- RuTl2Br2Cl4 in C2/m: r2SCAN+SOC orbital moment per Br atom for M ∥ [−0.15 0 1] 0.000 μB
- Zn2MgS2Se in P3m1, under biaxial strain of -1% in the (0001) plane: DFT (PBEsol) lowest optical phonon frequency at Γ (imaginary shown as negative) 48.26 cm^-1, directionally averaged lattice thermal conductivity κL at 300 K 13.12 W m-1 K-1, κL perpendicular to c at 300 K 14.58 W m-1 K-1, lattice thermal conductivity parallel to c (300 K) 10.21 W m-1 K-1, mean κ_lat of the monoisotopic crystal at T = 300 K 13.80 W m-1 K-1
- CaZrO3 (100) on La2Zr2O7 (110): r2SCAN+rVV10 with HSE06 band edges hole barrier from the film into the substrate -0.64 eV, electron barrier from the substrate into the film -0.55 eV
- La2BiInO7 in Imma, holes: HSE06+SOC Seebeck coefficient at 600 K and a carrier concentration of 1e+18 cm⁻³ 642 μV K⁻¹, Seebeck coefficient at 600 K and a carrier concentration of 1e+19 cm⁻³ 444 μV K⁻¹, Seebeck coefficient at 600 K and a carrier concentration of 1e+20 cm⁻³ 252 μV K⁻¹, Seebeck coefficient at 600 K and a carrier concentration of 1e+21 cm⁻³ 87 μV K⁻¹